{"compound": "In2NbVO8", "space_group": "Amm2", "method": "PET-MAD-S 1.6+D3(BJ) (machine-learned potential)", "volume of the unit cell [Å³]": 335.3, "number of formula units Z": 2, "volume per atom [Å³]": 13.97}
{"compound": "marcasite FeS2", "space_group": "Pnnm", "method": "r2SCAN", "volume of the unit cell [Å³]": 80.88, "number of atoms in the cell": 6}
{"compound": "Sr3MoO6", "space_group": "P21/c", "method": "PBE", "volume of the unit cell (Z = 2) [Å³]": 300.2}
{"compound": "LaCu2Al", "space_group": "P63/mmc", "method": "r2SCAN", "volume of the unit cell (Z = 2) [Å³]": 159.0, "volume per atom [Å³]": 19.87}
{"compound": "WTiO4", "space_group": "P21", "method": "r2SCAN", "volume of the unit cell [Å³]": 118.9, "number of formula units Z": 2, "volume per atom [Å³]": 9.911}
{"compound": "V3SnN", "space_group": "Pm-3m", "method": "vdW-DF3-opt2", "volume of the unit cell [Å³]": 64.14, "number of atoms in the cell": 5}
{"compound": "Na5InS4", "space_group": "C2", "method": "r2SCAN", "volume of the unit cell [Å³]": 497.0, "number of formula units Z": 2}
{"compound": "La2CuGa3", "space_group": "Pmm2", "method": "r2SCAN", "volume of the unit cell [Å³]": 140.5, "number of formula units Z": 1, "volume per atom [Å³]": 23.41}
{"compound": "NaCl-type GdS", "method": "PBEsol", "remark": "not the ground state", "volume of the unit cell (8 atoms) [Å³]": 168.5}
{"compound": "Li2Mn5F12", "space_group": "P21/c", "method": "r2SCAN+U", "volume of the unit cell (38 atoms) [Å³]": 474.2}
{"compound": "CsLaSeTe", "space_group": "R3m", "method": "PBEsol", "volume of the unit cell (hexagonal axes) [Å³]": 457.4, "number of atoms in the cell": 12}
{"compound": "RbTbSe2", "space_group": "R-3m", "method": "revPBE", "volume of the unit cell (hexagonal axes) [Å³]": 390.4, "number of formula units Z": 3}
{"compound": "NaAuO2", "space_group": "Cmcm", "method": "PBEsol", "volume of the unit cell (16 atoms) [Å³]": 237.8}
{"compound": "EuGd2O4Br", "space_group": "P4/mmm", "method": "PBE", "volume of the unit cell (Z = 1) [Å³]": 146.7}
{"compound": "Ba2CuAu3Ge4", "space_group": "P-4m2", "method": "r2SCAN", "volume of the unit cell (Z = 1) [Å³]": 221.3, "volume per atom [Å³]": 22.13}
{"compound": "ordered CdSe0.2Te0.8", "space_group": "I4/mmm", "method": "PET-OMAD-S (machine-learned potential)", "volume of the unit cell (20 atoms) [Å³]": 522.6}
{"compound": "Hf3V3C5N", "space_group": "P4/mmm", "method": "r2SCAN+D3(BJ)", "volume of the unit cell [Å³]": 128.9, "number of formula units Z": 1}
{"compound": "KAu2", "space_group": "Fd-3m", "method": "PBEsol", "volume of the unit cell (24 atoms) [Å³]": 522.0}
{"compound": "LiYCoH5", "space_group": "P4/nmm", "method": "r2SCAN", "volume of the unit cell (16 atoms) [Å³]": 152.2}
{"compound": "RbSnInCl6", "space_group": "P312", "method": "PBEsol", "volume of the unit cell [Å³]": 299.7, "number of formula units Z": 1}
{"compound": "Sc2TeSeCl2", "space_group": "C2/c", "method": "r2SCAN+D3(BJ)", "volume of the unit cell [Å³]": 637.8, "number of atoms in the cell": 24}
{"compound": "Ga4AlPSb4", "space_group": "R3m", "method": "mBEEF", "volume of the unit cell (hexagonal axes) [Å³]": 816.0, "number of formula units Z": 3, "volume per atom [Å³]": 27.20}
{"compound": "Y6IrO12", "space_group": "R-3", "method": "r2SCANh", "volume of the unit cell (hexagonal axes) [Å³]": 763.8, "number of formula units Z": 3}
{"compound": "Al4C2SSe", "space_group": "I-4", "method": "PBEsol", "volume of the unit cell [Å³]": 253.7, "number of formula units Z": 2, "volume per atom [Å³]": 15.86}
{"compound": "ScMgLa2", "space_group": "Pmm2", "method": "HSE06", "volume of the unit cell (Z = 1) [Å³]": 123.1}
{"compound": "Ca2NbN3", "space_group": "C2/c", "method": "HSE06", "volume of the unit cell (24 atoms) [Å³]": 367.7, "volume per atom [Å³]": 15.32}
{"compound": "MgZn5Se6", "space_group": "R32", "method": "r2SCAN", "volume of the unit cell (hexagonal axes, Z = 3) [Å³]": 841.8, "volume per atom [Å³]": 23.38}
{"compound": "Ti5Pt", "space_group": "P2/m", "method": "EAM (force field)", "volume of the unit cell [Å³]": 104.1, "number of atoms in the cell": 6}
{"compound": "SrAgIn2Ge", "space_group": "I4mm", "method": "r2SCAN+SOC", "volume of the unit cell (Z = 2) [Å³]": 248.2}
{"compound": "Ta4MoWO12", "space_group": "C2/m", "method": "PBEsol", "remark": "doubtful", "volume of the unit cell (36 atoms) [Å³]": 406.8}
{"compound": "C7H8N4Te", "space_group": "P21", "method": "HSE06+D3", "volume of the unit cell [Å³]": 448.1, "number of formula units Z": 2, "volume per atom [Å³]": 11.20}
{"compound": "Mg4Al", "space_group": "Immm", "method": "HSE06", "volume of the unit cell (Z = 2) [Å³]": 214.3}